Calculated properties

Calculations on kesterite CZTSe with PBEsol yield a lowest q = 0 optical phonon frequency ν_opt (minus sign if imaginary) of 58.89 cm⁻¹, an orientation-averaged phonon thermal conductivity at 300 K of 7.506 W/mK, a phonon thermal conductivity perpendicular to the c-axis at 300 K of 7.519 W/mK, a κph ∥ c at 300 K of 7.482 W/mK and a κl,avg (300 K, no isotope scattering) of 7.612 W/mK. Experimentally, it has a thermal conductivity of 3.2 W/(m K).
With r2SCAN+rVV10, we obtain for orthorhombic C₄H₄N₆ [Fdd2] an E above hull of 451 meV atom⁻¹, a cohesion energy of 4.65 eV atom⁻¹ and a D_calc of 1.59 g/cm3.
With r2SCAN+rVV10 shifted to the HSE06 gap, we obtain for C18H36B20Cu2 [P-1] a RI at 589 nm (vibration direction 41° from b) of 1.78, a refractive index at 589 nm in a direction 31° from the a axis of 1.86 and a 589 nm refractive index for polarization 22° off the c-axis of 1.92.
With r²SCAN, we obtain for trigonal cesium indium tungsten oxide (CsInW₂O₈) [P-3m1] a cell volume per atom of 20.4 Å3/atom.
Calculations on orthorhombic titanium rhodium carbide (Ti₃RhC) [Imma] with r²SCAN yield an electronic DOS at the Fermi energy of 0.67 per eV per atom.
Calculations on tetragonal Pt-Ag-Zn compound Pt₂Ag₂Zn [I4/mmm] with optB86b-vdW yield a D(E) averaged from about 0.2 eV below to about 0.2 eV above EF of 0.302 states/eV per atom.
With r²SCAN, we obtain for trigonal titanium chromium aluminum carbide (TiCrAlC) [P-3m1] an EFG tensor eigenvalue Vzz for Ti of 3.39 ×10²¹ V/m², an EFG asymmetry (Ti) of 0.05, an unsigned quadrupole coupling constant (QCC) of Ti of 20.3 MHz, a highest ν_NQR(Ti) of 4.34 MHz, an EFG tensor eigenvalue Vzz for Cr of -0.83 ×10²¹ V/m² and an EFG asymmetry (Cr) of 0.38.
With r²SCAN, we obtain for monoclinic CuSc₂B₄O₁₀ [P2₁/c] a bulk modulus divided by modulus of rigidity of 1.63, a longitudinal wave velocity of 9.40 km/s, a transverse speed of sound of 5.46 km/s, an average sound velocity of 6.06 km/s, a Debye temperature θD of 888 K and a κ_min of 2.7 W/mK.
With HSE06, we obtain for orthorhombic sodium gold neptunium selenide (NaAuNpSe₃) [Cmcm] a calculated bandgap energy of 1.23 eV.
With DD-RSH-CAM, we obtain for a manganese-for-zinc substitution in monoclinic silver zinc phosphate [P2₁] (Wyckoff position 2a (0.06, 0.69, 0.67)) (remark: further charges may be stable) an ε(+2/+1) − Ev of 0.52 eV, an Ec − ε(+2/+1) of 5.66 eV, an ε(+1/0) − Ev of 1.54 eV and an Ec − ε(+1/0) of 4.64 eV.
With r²SCAN, we obtain for tetragonal thorium cobalt silicide (ThCoSi₃) [I4mm] a bulk modulus of 140 GPa.
With r²SCAN, we obtain for the tetragonal ordered Mg₀.₅Zn₀.₅S(101) surface [I-42d] a specific surface energy of 0.80 J/m².